Calculated properties

| Formula | Space group | Case | Functional | Result |
|---|---|---|---|---|
| scheelite-type MoEuO₄ | - | - | DFT-r2SCAN | net magnetic moment 1.17 μB/atom |
| ZrSc₃N₄ | Cmmm, No. 65 | - | DFT-r2SCAN | formation energy -2.16 eV/atom |
| W2VS4Se2 | P3m1 | spins alternating (10-10) planes | HSE06+D3(BJ) | net magnetic moment 0.00 μB/atom |
| AlHf₂N MAX phase | - | - | DFT-r2SCAN | colour CIELAB (L*) 74; colour CIELAB (a*) 3; colour CIELAB (b*) -7; colour CIELAB (C*) 8 |
| cubic Fe (100)/tetragonal ZnF₂ (110) | - | - | r2SCAN+rVV10 | shortest distance across 1.96 Å; interface dipole -1.68 eV |
| HgN₂ | C2/m, No. 12 | - | DFT-r2SCAN | mean electron effective mass 0.20 m_e |
| SrAg2SnS4 | I222 | - | DFT-r2SCAN | electron Frohlich coupling 1.30; electron polaron binding 29 meV; electron polaron mass 0.38 m_e; hole Frohlich coupling 1.58; hole polaron binding 36 meV; hole polaron mass 0.60 m_e |
| Ta3NbMo8 | Immm | - | DFT-r2SCAN | plasma frequency 6.63 eV; rms Fermi velocity 8.38 ×10⁵ m/s; resistivity times mean free path 9.84 ×10⁻¹⁶ Ω m²; lowest plasma frequency 6.32 eV; highest plasma frequency 6.78 eV; resistivity times mean free path along best axis 9.40 ×10⁻¹⁶ Ω m² |
| L12 AgCu3 | Pm-3m | - | LAK | calculated band gap 0.00 eV |
| MgBeSn2P4 | I-4 | holes | HSE06 with spin–orbit coupling | Seebeck coefficient at 900 K (doping 1e+18 per cm³) 689 μV/K; Seebeck coefficient at 900 K (doping 1e+19 per cm³) 491 μV/K; Seebeck coefficient at 900 K (doping 1e+20 per cm³) 298 μV/K; Seebeck coefficient at 900 K (doping 1e+21 per cm³) 130 μV/K |
| VAlO₄ | Cmcm, No. 63 | - | DFT-PBEsol | elastic Debye temperature 656.2 K; hole mass (harmonic mean over directions) 1.871 m_e |
| SnAgY | P6₃mc, No. 186 | - | DFT-r2SCAN | nearest neighbours (Ag–Sn) 2.81 Å; nearest neighbours (Y–Ag) 3.05 Å |